First-principles data

Crystal & Symmetry & System & Method & Lattice constant a [Å] & Density [g/cm³] & Mean distance to the nearest neighbour [Å] & Shortest distance from Al to its first shell of neighbours [Å] & Longest distance from Al to its first shell of neighbours [Å] & Strain normal to the (111) plane [%] & measured \\
\hline
Al & Fm-3m, No. 225 & -0.8% biaxial strain in the (111) plane & DFT-PBEsol & 4.004 & 2.793 & 2.816 & 2.816 & 2.846 & 0.790 & unstrained Al (Fm-3m): a = 4.05 Å, density = 2.7 g/cm³ (cast) \\